{"formula": "Zr6Rh5Zn", "sg": "Immm", "xc": "DFT (r2SCAN)", "Zr 4d projected DOS at the Fermi level (states/eV per Zr atom)": 0.73, "Rh 4d projected DOS at the Fermi level (states/eV per Rh atom)": 0.45, "Zn 3d projected DOS at the Fermi level (states/eV per Zn atom)": 0.014}
{"formula": "Sc3CrC3", "sg": "Cmcm", "xc": "DFT (r2SCAN)", "elastic modulus c11 [GPa]": 282, "elastic modulus c12 [GPa]": 118, "elastic modulus c13 [GPa]": 77.0, "elastic modulus c22 [GPa]": 235, "elastic modulus c23 [GPa]": 63.6, "elastic modulus c33 [GPa]": 320}
{"formula": "La5O2NS4", "sg": "C2/m", "case": "O vacancy, site 4i at 0.5 0 0.09", "xc": "r2SCAN with HSE06 band edges", "remark": "further charges may be stable", "zero-phonon line (ZPL) for hole capture at q = +1 [eV]": 1.33, "Franck–Condon relaxation energy on hole trapping by the +1 charge state [eV]": 0.58, "mean phonon energy of the q → q + 1 hole-capture transition with q = +1 [meV]": 34, "lower-bound Huang-Rhys factor for capture of a hole by the defect with charge +1": 17.2, "classical barrier ΔE_b for non-radiative hole capture in the +1 charge state [eV]": 0.24, "emission peak energy for radiative hole capture in charge state +1 [eV]": 0.75}
{"formula": "Zr4CoPdP2", "sg": "Pm", "xc": "DFT (r2SCAN)", "incompressibility [GPa]": 152}
{"formula": "InMoO4F", "sg": "C2/m", "xc": "DFT (r2SCAN)", "min. Mo–1NN distance [angstrom]": 1.760, "maximum first-shell Mo–neighbour separation r_max [angstrom]": 1.766}
{"formula": "RbPH", "sg": "P1", "xc": "DFT (PBEsol)", "wavenumber of the lowest-lying optical phonon at the Brillouin zone centre (negative if imaginary) [cm-1]": 64.55}
{"formula": "NbWMo", "sg": "C2/m", "xc": "DFT (r2SCAN)", "CIE 1976 lightness": 80, "CIELAB red-green coordinate a*": 3, "CIELAB b* (+ yellow, − blue)": -1, "C*_ab": 3}
{"formula": "ordered In0.2Ga0.8Sb", "sg": "R3m", "case": "at 3 GPa", "xc": "HSE12s", "mean atomic volume [Å³/atom]": 28.6}
{"formula": "Ba2Ag2Sn", "sg": "C2/c", "xc": "DFT (r2SCAN)", "principal component of the electric field gradient at the barium site [×10²¹ V/m²]": 5.85, "η of the EFG at Ba": 0.40, "Ba NQCC (absolute value) [MHz]": 33.4, "frequency of the uppermost Ba NQR line [MHz]": 17.1, "principal component of the electric field gradient at the silver site [×10²¹ V/m²]": 17.6, "η of the EFG at Ag": 0.23}
{"formula": "C4H14Li2O12P4", "sg": "C2/c", "xc": "r2SCAN+rVV10", "average QTAIM charge of Li [e]": 0.90, "average QTAIM charge of H [e]": 0.32, "average QTAIM charge of C [e]": -0.69, "average QTAIM charge of P [e]": 3.67, "average QTAIM charge of O [e]": -1.52}
{"formula": "Na2PdP2O7", "sg": "C2/c", "case": "hole carriers", "xc": "HSE06 with spin–orbit coupling", "remark": "The holes are so heavy that they may hop rather than move in bands, which the calculation assumes", "Seebeck coefficient at room temperature and a carrier concentration of 1e+18 cm⁻³ [μV K⁻¹]": 761, "Seebeck coefficient at room temperature and a carrier concentration of 1e+19 cm⁻³ [μV K⁻¹]": 562, "Seebeck coefficient at room temperature and a carrier concentration of 1e+20 cm⁻³ [μV K⁻¹]": 363, "Seebeck coefficient at room temperature and a carrier concentration of 1e+21 cm⁻³ [μV K⁻¹]": 158}
{"formula": "RaHgF4", "sg": "C2/c", "xc": "DFT (r2SCAN)", "E_hull [meV atom⁻¹]": 24, "cohesive energy (E_coh) [eV atom⁻¹]": 3.73, "crystallographic density D_x [g/cm³]": 7.28, "formation energy per atom including spin-orbit coupling [eV atom⁻¹]": -2.809}
{"formula": "AuRhSe2", "sg": "R-3m", "xc": "hybrid DFT (HSE06)", "electronic dielectric constant": 11.2, "refractive index n": 3.34, "birefringence": 0.075, "reflectance R (hν < E_g)": 0.291, "electronic dipole polarizability [Å³ per formula unit]": 16.2}
{"formula": "HfI2", "sg": "P63/mmc", "xc": "r2SCAN+D4", "net spin moment [Bohr magnetons per atom]": 0.00}
{"formula": "AgTeSe2", "sg": "Pmn21", "xc": "hybrid DFT (HSE06)", "calculated band gap with SOC [eV]": 0.00}
{"formula": "TlV3O6(SeO3)2", "sg": "P63", "xc": "r2SCAN+rVV10", "ΔE_f [eV atom⁻¹]": -1.86}